Within vdW-DF-cx, β-Ti3Au (Pm-3n) is found to have a unit cell volume of 128.5 Å³ and a number of atoms in the cell of 8.
Within GGA-PBE, tin beryllium selenide (SnBeSe2) (R-3m) is found to have a unit cell volume (hexagonal axes, 12 atoms) of 255.8 Å³.
Within PBE+D3(BJ), Cs2BrCl (Fm-3m) is found to have a unit cell volume (16 atoms) of 607.0 Å³ and a volume per atom of 37.93 Å³.
Sn (Pm-3m) was studied in revTPSS, where its unit cell volume equals 27.86 Å³ and its number of atoms in the cell equals 1.
AgO (I41/a) was studied in PET-OMAD-S (machine-learned potential), where its unit cell volume equals 423.1 Å³ and its number of atoms in the cell equals 32.
Within MACE-MPA-0 (machine-learned potential), potassium zinc cadmium oxide (K4ZnCd3O6) (P1) is found to have a unit cell volume (14 atoms) of 257.6 Å³ and a volume per atom of 18.40 Å³.
Within GGA-PBEsol, lithium strontium calcium antimonide (Li2SrCaSb2) (P-3m1) is found to have a unit cell volume (6 atoms) of 152.4 Å³.
Within GGA-PBEsol, lanthanum ruthenium zinc germanide (La2Ru4ZnGe3) (P-4m2) is found to have a unit cell volume (10 atoms) of 181.7 Å³.
Within PET-MAD-S 1.6 (machine-learned potential), rubidium thallium iodide (Rb2TlI3) (Immm) is found to have a unit cell volume (12 atoms) of 578.5 Å³.
Within GGA-PBE, Be3ZnS2Se2 (I4/mmm) is found to have a unit cell volume of 239.3 Å³ and a number of atoms in the cell of 16.
Within r2SCAN+U, lanthanum vanadium oxide (La11V4O26) (P-1) is found to have a unit cell volume (41 atoms) of 657.2 Å³.
Within BEEF-vdW, Nb4Se3S3 (Pm) is found to have a unit cell volume of 196.5 Å³, a number of formula units Z of 1 and a volume per atom of 19.65 Å³.